{"formula": "Hg3GeS2F6", "sg": "C2/m", "xc": "r2SCAN", "hole effective mass at 4° from the c axis [m₀]": 1.5, "effective hole mass along a direction tilted 4° from the normal to the b–c plane [m₀]": 4.0, "hole effective mass along b [m₀]": 5.9}